* KMgIrCl₆ (potassium magnesium iridium chloride) in P312: PET-MAD-S 1.6 (machine-learned potential) cell volume (Z = 1) 240.4 Å³
* Ti4InGa in C2/m: SevenNet-0 (machine-learned potential) (remark: doubtful: it relaxed to a cell whose proportions differ from the given one's by over 8%) unit cell volume 210.9 Å³, number of formula units Z 2
* Mg2ZrCo9 in R-3m: r²SCAN volume of the conventional unit cell (hexagonal axes) 468.7 Å³, number of formula units Z 3, volume per atom 13.02 Å³
* luzonite-type InGa₃N₄: vdW-DF2 cell volume V (8 atoms) 111.0 Å³, volume per atom 13.88 Å³
* 1:2 ordered perovskite Ba₃CaTa₂O₉: PET-MAD-S 1.6+D3(BJ) (machine-learned potential) volume of the unit cell (15 atoms) 218.4 Å³, volume per atom 14.56 Å³
* Cu in Fd3̄m: PET-MAD-S 1.6 (machine-learned potential) unit cell volume (24 atoms) 291.5 Å³, volume per atom 12.15 Å³
* α-La₂S₃: HSE06 unit-cell volume 499.8 Å³, number of formula units Z 4
* Hf₂NbC₃ (hafnium niobium carbide) in Immm: PBE conventional cell volume 144.6 Å³, number of atoms in the cell 12
* YTiSe (yttrium titanium selenide) in P4/nmm: r²SCAN cell volume (Z = 2) 136.3 Å³
* ZnGeN₂ in I4̄2d: PBEsol volume of the unit cell 180.6 Å³, number of formula units Z 4
* SbAuNiSn in P3m1: SCAN cell volume V (Z = 1) 77.68 Å³
* Cs2NaY4CuTa8O28 in C2: HSE06 unit cell volume (88 atoms) 1290 Å³